First-principles data

crystal, symmetry, method, result
NaAlSTe, I212121, r2SCAN, unit-cell volume (Z = 4) 436.2 Å³
Si2CGe, "Fmm2, #42", r2SCAN, unit cell volume 261.7 Å³; number of atoms in the cell 16
TiMoC2, "P-3m1, #164", PET-OMat-S (machine-learned potential), cell volume V 42.69 Å³; number of formula units Z 1
CaLaPrZn, I4/mmm, MACE-MPA-0 (machine-learned potential), unit cell volume 529.4 Å³; number of formula units Z 4